Simulation summary

MgCu2GeTe3Se (Cm) by r²SCAN0 → unit-cell volume (16 atoms) 427.7 Å³
Na2I3Br6 (C2/c) by r²SCAN+rVV10 → unit-cell volume 1508 Å³, number of atoms in the cell 44, volume per atom 34.28 Å³
cubic perovskite AgMgF3 (Pm-3m) by DFT-r2SCAN → unit-cell volume (Z = 1) 59.80 Å³, volume per atom 11.96 Å³
B2AsP (Pmc21) by DFT-HSE06 → unit-cell volume (8 atoms) 100.0 Å³, volume per atom 12.50 Å³
Sr2AlTaO6 (strontium aluminum tantalate) (P4/mmm) by PET-MAD-S 1.6 (machine-learned potential) → unit-cell volume 119.8 Å³, number of atoms in the cell 10
Mg2Cd3Te5 (I-4m2) by WC → unit-cell volume 673.9 Å³, number of formula units Z 2
NaLi2LaP2 (P-3m1) by PET-OMat-S+D3(BJ) (machine-learned potential) → unit-cell volume 108.7 Å³, number of formula units Z 1
SrZn2TeO6 (R-3) by DFT-PBEsol → unit-cell volume (hexagonal axes, 30 atoms) 410.9 Å³
CdHg2Zn3Se6 (P3m1) by DFT-PBEsol → unit-cell volume 304.5 Å³, number of atoms in the cell 12
NbN (niobium mononitride) (R-3m) by DFT-r2SCAN → unit-cell volume (hexagonal axes) 259.2 Å³, number of formula units Z 12, volume per atom 10.80 Å³
AgZn2AlTe4 (I-42m) by DFT-r2SCAN → unit-cell volume 474.2 Å³, number of formula units Z 2
GaO (gallium monoxide) (Pnnm) by DFT-r2SCAN → unit-cell volume (8 atoms) 118.4 Å³
TiTa3C2 (P3m1) by HISS → unit-cell volume (Z = 1) 80.53 Å³, volume per atom 13.42 Å³
o-hafnia (Pca21) by DFT-r2SCAN → unit-cell volume (Z = 4) 133.6 Å³
Mg2ZnAl (Amm2) by DFT-r2SCAN → unit-cell volume (Z = 2) 149.0 Å³, volume per atom 18.63 Å³
Zr2SnSe6 (C2/m) by r²SCAN+rVV10 → unit-cell volume (18 atoms) 480.0 Å³, volume per atom 26.67 Å³